DFT results

crystal & space group & method & result \\
\hline
half-Heusler TiNiSn & - & DFT-PBE & unit cell volume 211.1 Å³; number of formula units Z 4; volume per atom 17.59 Å³ \\
Mg3Fe3O8 & R-3m & r2SCAN+U & unit cell volume (hexagonal axes, Z = 3) 437.6 Å³ \\
RbZn$_4$As$_3$ & P4/mmm & optB88-vdW & unit cell volume (8 atoms) 185.9 Å³ \\
kesterite-type ZnCu$_2$GeSe$_4$ & - & DFT (LDA) & unit cell volume (Z = 2) 333.2 Å³; volume per atom 20.83 Å³ \\
ordered Cd$_{0.4}$Zn$_{0.6}$Te$_{0.4}$Se$_{0.6}$ & Cm & PET-OMat-S (machine-learned potential) & unit cell volume (20 atoms) 569.2 Å³ \\
LiAlSi2O6 & C2/c & B3LYP & unit cell volume 397.6 Å³; number of atoms in the cell 40 \\
ZrCu$_2$Sn & P6$_3$/mmc & DFT-r2SCAN & unit cell volume (Z = 2) 134.9 Å³ \\
MgRhZn & Pm & PET-MAD-S 1.6 (machine-learned potential) & unit cell volume (6 atoms) 87.36 Å³ \\
Y$_2$Au$_2$Sn & P4$_2$/mnm & DFT-r2SCAN & unit cell volume 467.0 Å³; number of formula units Z 4 \\
Co$_7$Pd & P$\bar{6}$m2 & DFT-r2SCAN & unit cell volume (8 atoms) 90.32 Å³; volume per atom 11.29 Å³ \\
hcp Ag & P6$_3$/mmc & DFT-r2SCAN & unit cell volume 34.68 Å³; number of atoms in the cell 2 \\
HgZnS$_2$ & R3m & PBEsol+D3 & unit cell volume (hexagonal axes) 263.8 Å³; number of formula units Z 3 \\
SrCd2O3 & P-3m1 & DFT-PBEsol & unit cell volume 84.48 Å³; number of atoms in the cell 6; volume per atom 14.08 Å³ \\
Gd$_2$Ir$_5$SnSi$_2$ & P4/mbm & DFT-r2SCAN & unit cell volume (20 atoms) 339.4 Å³ \\
YSe$_2$F & P2$_1$/c & r2SCAN+rVV10 & unit cell volume 371.5 Å³; number of atoms in the cell 16 \\
Ti$_4$InC$_2$Se & P$\bar{6}$m2 & DFT-HSE06 & unit cell volume 112.0 Å³; number of atoms in the cell 8 \\
wurtzite CdS & - & PBE0 & unit cell volume (Z = 2) 101.8 Å³ \\
Au$_5$Ge$_3$F & C2/m & DFT-r2SCAN & unit cell volume (Z = 8) 1371 Å³; volume per atom 19.04 Å³ \\
ScCuC & Pnma & DFT-r2SCAN & unit cell volume (12 atoms) 136.4 Å³ \\
La$_2$NiGa$_7$ & P4mm & DFT-r2SCAN & unit cell volume 194.4 Å³; number of atoms in the cell 10; volume per atom 19.44 Å³ \\
Ca$_2$Al$_2$SiO$_7$ & P2$_1$ & DFT-r2SCAN & unit cell volume (24 atoms) 297.8 Å³ \\
Ag$_2$CuSbTe$_4$ & I$\bar{4}$2m & DFT-r2SCAN & unit cell volume 501.0 Å³; number of atoms in the cell 16 \\
cubic double perovskite Sr$_2$CrMoO$_6$ & - & DFT-r2SCAN & unit cell volume (40 atoms) 477.6 Å³ \\
ordered TiI1.5Cl1.5 & Pm, No. 6 & r2SCAN+U+rVV10 & unit cell volume 253.8 Å³; number of atoms in the cell 8 \\
YRuRh$_2$B & P4/mmm & DFT-r2SCAN & unit cell volume (Z = 1) 72.75 Å³; volume per atom 14.55 Å³ \\
KV4O10F & Cmc21 & DFT-r2SCAN & unit cell volume (Z = 4) 963.2 Å³ \\
CePt$_4$P$_2$ & Pnma & DFT-r2SCAN & unit cell volume 478.8 Å³; number of atoms in the cell 28 \\
Li$_2$NiTiO$_4$ & P2/m & r2SCAN+U & unit cell volume (Z = 1) 71.76 Å³ \\
Sc$_2$MoN$_3$ & P6$_3$/mmc & DFT-r2SCAN & unit cell volume 128.2 Å³; number of formula units Z 2 \\
Na2Pa2O5Cl2 & I4/mmm & DFT-r2SCAN & unit cell volume 432.1 Å³; number of atoms in the cell 22; volume per atom 19.64 Å³ \\
Sc$_2$N & P6$_3$mc & DFT-r2SCAN & unit cell volume (Z = 2) 96.38 Å³; volume per atom 16.06 Å³ \\
HfNiGe & Pnma & DFT-PBEsol & unit cell volume 178.8 Å³; number of formula units Z 4 \\